Simulation summary

compound; space group; system; method; remark; result; experimental value
GeIn₇O₈Rh; F4̄3m; electrons as charge carriers; HSE06 with spin–orbit coupling; -; "maximum power factor divided by relaxation time at 300 K 1.8 ×10¹⁰ W/(m K² s); maximum power factor divided by relaxation time at 600 K 4.9 ×10¹⁰ W/(m K² s); maximum power factor divided by relaxation time at 900 K 8.8 ×10¹⁰ W/(m K² s)"; -
Ba₂CaS₃; P3̄m1; electrons as charge carriers; r2SCAN with spin–orbit coupling; -; "Seebeck coefficient (1e+18 cm⁻³ doping, 300 K) -504 μV K⁻¹; Seebeck coefficient (1e+19 cm⁻³ doping, 300 K) -308 μV K⁻¹; Seebeck coefficient (1e+20 cm⁻³ doping, 300 K) -131 μV K⁻¹; Seebeck coefficient (1e+21 cm⁻³ doping, 300 K) -33 μV K⁻¹"; -
IrSe₃Y₄; Cmmm; -; r²SCAN; -; "Drude plasma energy ħΩ_p 2.25 eV; rms electron group velocity at EF 3.54 ×10⁵ m/s; ρλ 37.6 ×10⁻¹⁶ Ω m²; smallest intraband plasma frequency 1.04 eV; largest intraband plasma frequency 3.08 eV; figure of merit ρλ along the optimal transport axis 20.2 ×10⁻¹⁶ Ω m²"; -
FePdSb₂Zr₂; I4̄2d; -; r²SCAN; -; "hole effective mass in the ab plane 1.3 m_e; c-axis hole effective mass 9.2 m_e"; -
BaMgAsF; P4/nmm; at 600 K; r²SCAN; -; "median speed of heat-carrying phonons along the lowest-κ direction 2.1 km/s; median phonon scattering time for heat-carrying modes in the direction of poorest heat conduction 23 ps"; -
Ba₇Pd₃Sr; Cm; -; r2SCAN+rVV10; -; K0 13 GPa; -
C₃In₂Zr₅; R3̄m; (011̄2) surface, outermost layer In, subsurface Zr, Zr, C and ZrC; r²SCAN; -; surface energy γ 1.81 J/m²; -
cubic NaBr(100)/cubic Y₃Al₅O₁₂(100) junction, lattice match 2; -; -; r2SCAN+rVV10 with HSE06 band edges; -; "valence band offset Ev(NaBr) − Ev(Y₃Al₅O₁₂) 0.641 eV; conduction band offset Ec(NaBr) − Ec(Y₃Al₅O₁₂) -0.268 eV"; -
tetragonal Ta₂Ni(101)/chalcopyrite CuInTe₂(103) interface; -; -; r2SCAN+rVV10 with HSE06 band edges; this method failed a lab check: a barrier's change between two metals on one substrate; "Schottky barrier Φn 0.51 eV; Schottky barrier Φp 0.32 eV"; -
half-Heusler ScPdSb; F-43m; -; r²SCAN; -; "piezoelectric coefficient e33 along the direction of its maximum 0.18 C/m2; maximum longitudinal piezoelectric strain coefficient 1.5 pC/N; largest g33 over all crystal orientations 8.6 mV m/N; largest shear piezoelectric strain constant 2.6 pC/N; piezoelectric d coefficient for hydrostatic loading 0.0 pC/N; maximum electromechanical coupling coefficient k_t² 0.1 %"; -
Sr3PtAs2; R-3c; temperature: 600, bands: hse06, carriers: electrons, doping: 19; perturbation theory (r2SCAN); -; electronic contribution to the dielectric constant as entered in AMSET 8.1; -
Ga₂SnY; P4/mmm; -; r²SCAN; -; density of states at the Fermi energy including spin-orbit interaction 0.47 per eV per atom; -
B1 MgO(100)/rhombohedral CrCl₃(0001) interface; -; -; r2SCAN+rVV10; -; "work of separation W_sep 0.316 J/m²; d_min (film–substrate) 3.00 Å; interface dipole potential -0.00357 eV"; -
O₁₂Ta₄Th; I4/mmm; -; r²SCAN; -; volume per atom 14.1 Å3/atom; -
phosgenite-type lead bromocarbonate; -; -; r²SCAN; -; "E above hull 0.0 meV atom⁻¹; atomisation energy per atom 4.40 eV atom⁻¹; density ρ 6.57 g/cc; spin-orbit-corrected formation energy per atom -1.268 eV atom⁻¹"; Pb2(CO3)Br2 (phase not stated): density 6.55 g/cm³ (single crystal, 288 K, synthetic tetragonal crystals, specific gravity)
Ge₄La₃Ni₂Pt₂; Immm; neutral lanthanum vacancy defect, site 4j at 0.5 0 0.35, La-rich; r²SCAN; -; "formation energy before relaxation 4.65 eV; total moment difference (final − initial) 0.0 Bohr magnetons"; -